First-principles data

Crystal & Symmetry & System & Functional & Remark & Result \\
\hline
NaYP2S6 & C2 & - & r2SCAN+rVV10 & - & calculated minimum direct energy gap 2.86 eV \\
amorphous Si51Sr34Al15 oxide & - & - & r2SCAN+rVV10 & a learned potential made the glass & electronic dielectric constant ε$_{el}$ 2.58; zero-frequency dielectric constant 8.90 \\
MgPt$_{5}$As & P4/mmm & Mg and Pt on each other's sites, charge: 0 & r2SCAN & - & site-exchange energy for two neighboring atoms 2.10 eV \\
Hf$_{3}$TcRu$_{2}$ & P4/mmm & - & r2SCAN & - & ΔH$_{f}$ -0.77 eV atom⁻¹ \\
Ta$_{4}$W(100) slab & I4/m & 10.9 Å thick film & r2SCAN & - & work function Φ 4.04 eV \\
FeCu$_{4}$S$_{4}$ & I$\bar{4}$2m & uniaxial strain ε = +3% along [001] & MACE-MPA-0 (machine-learned potential) & - & frequency of the lowest Γ-point optical mode (negative values denote imaginary frequencies) 85.43 1/cm \\
Ge4S7Te & R3m & - & optB88-vdW & doubtful: it includes the strain energy of another functional's geometry & ΔH$_{f}$ -0.24 eV atom⁻¹ \\
Hf2TaNbSi2 & Pma2 & 1 + 1 superlattice & r2SCAN+SOC & doubtful: it includes the strain energy of another functional's geometry & ΔH$_{f}$ -0.71 eV atom⁻¹ \\